Calculated properties

Within r²SCAN+rVV10, F4 Pt1 (Cmce, No. 64) is found to have an exfoliation energy of 23.8 meV/Å², an exfoliation energy of 60 meV/atom, a layer ionisation energy of 8.97 eV and a layer electron affinity of 8.52 eV.
Al1 Po3 Sc1 (Ama2, No. 40) was studied in r²SCAN+rVV10, where its exfoliation energy equals 11.2 meV/Å², its exfoliation energy equals 34 meV/atom and its exfoliation energy from a better stacking equals 17.1 meV/Å².
SiAs (C2/m) was studied in r²SCAN+rVV10, where its exfoliation energy equals 16.3 meV/Å², its exfoliation energy equals 53 meV/atom, its layer ionisation energy equals 5.73 eV and its layer electron affinity equals 3.70 eV.
Ni<sub>3</sub>(PO<sub>4</sub>)<sub>2</sub>·8H<sub>2</sub>O (C2/m, No. 12) was studied in r²SCAN+U+rVV10, where its exfoliation energy equals 54.5 meV/Å², its exfoliation energy equals 65 meV/atom, its layer ionisation energy equals 5.16 eV, its layer electron affinity equals 1.11 eV and its layer thickness between outermost nuclei equals 7.41 Å.
Mn1 Nb1 Se4 (P2/m, No. 10) was studied in r²SCAN+rVV10, where its exfoliation energy equals 22.2 meV/Å², its exfoliation energy equals 82 meV/atom, its exfoliation energy from a better stacking equals 22.5 meV/Å², its layer states at Fermi level equals 0.37 per eV per atom and its layer work function equals 5.34 eV.
Ba1 Cu1 (R-3m, No. 166) was studied in r²SCAN+rVV10, where its exfoliation energy equals 38.91 meV/Å².
Within r²SCAN+rVV10, Al1 Bi1 Se1 (P2<sub>1</sub>/m, No. 11) is found to have an exfoliation energy of 15.1 meV/Å², an exfoliation energy of 75 meV/atom and an exfoliation energy from a better stacking of 17.0 meV/Å².
Within vdW-DF3-opt2, Pb5 S1 Se9 Sn5 (Cm, No. 8) is found to have an exfoliation energy of 31.2 meV/Å².
Within r²SCAN+rVV10, Cr1 S3 Si1 (R-3, No. 148) is found to have an exfoliation energy of 19.4 meV/Å², an exfoliation energy of 58 meV/atom, a layer ionisation energy of 6.32 eV and a layer electron affinity of 4.47 eV.
Within r²SCAN+U+rVV10, Ca1 Co2 Mn4 O12 (C2, No. 5) is found to have an exfoliation energy of 22.0 meV/Å², an exfoliation energy of 24 meV/atom, an exfoliation energy from a better stacking of 23.6 meV/Å² and a layer ionisation energy of 8.74 eV.
CuRe2O8 (P-1) was studied in r²SCAN+rVV10, where its exfoliation energy equals 21.1 meV/Å², its exfoliation energy equals 46 meV/atom and its layer ionisation energy equals 8.05 eV.
Within r²SCAN+D4, Bi1 Sb2 Se2 (C2/m, No. 12) is found to have an exfoliation energy of 25.2 meV/Å².
Te3 Zr1 (Cmcm, No. 63) was studied in r²SCAN+rVV10, where its exfoliation energy equals 21.6 meV/Å², its exfoliation energy equals 63 meV/atom, its exfoliation energy from a better stacking equals 23.7 meV/Å², its layer states at Fermi level equals 0.32 per eV per atom and its layer work function equals 5.10 eV.
Within r²SCAN+rVV10, HoOBr (R-3m) (remark: 4f levels left out) is found to have an exfoliation energy of 14.5 meV/Å², a depth of a free layer's highest filled level below the vacuum's of 7.60 eV, a computed excess of a free layer's least direct gap over its band gap of 0.53 eV, a computed excess of a free layer's band gap over the crystal's of 0.04 eV and a step in the vacuum level across a free layer of 0.00 eV.
Within r²SCAN+rVV10, CrZrTe4 (P2/m) is found to have an exfoliation energy of 21.1 meV/Å².
Within r²SCAN+rVV10, S2 W1 (R3m, No. 160) is found to have an exfoliation energy of 22.1 meV/Å², an exfoliation energy of 64 meV/atom, a layer ionisation energy of 5.96 eV and a layer electron affinity of 4.00 eV.
Tb2SBr2 (R-3m) was studied in r²SCAN+D4, where its exfoliation energy equals 10.7 meV/Å² and its exfoliation energy without the dispersion term equals 2.53 meV/Å².
2H-TaS<sub>2</sub> was studied in r²SCAN+rVV10, where its exfoliation energy equals 22.6 meV/Å² and its exfoliation energy without the dispersion term equals 4.54 meV/Å².
Br6 Sr1 Th1 (Pmma, No. 51) was studied in r²SCAN+rVV10, where its exfoliation energy equals 14.3 meV/Å², its exfoliation energy equals 36 meV/atom and its layer ionisation energy equals 6.98 eV.
Within r²SCAN+rVV10, Ba1 Cu1 Ir1 Sr1 (R3m, No. 160) is found to have an exfoliation energy of 41.4 meV/Å², an exfoliation energy of 166 meV/atom, a layer states at Fermi level of 0.72 per eV per atom, a layer step in vacuum level of 0.01 eV and a layer net moment of 0.67 μB per formula unit.
Within r²SCAN+rVV10, Ba2 Rh1 Zn1 (P6<sub>3</sub>/mmc, No. 194) is found to have an exfoliation energy of 34.9 meV/Å², an exfoliation energy of 149 meV/atom, a layer states at Fermi level of 0.86 per eV per atom, a layer work function of 2.58 eV and a layer net moment of 0.48 μB per formula unit.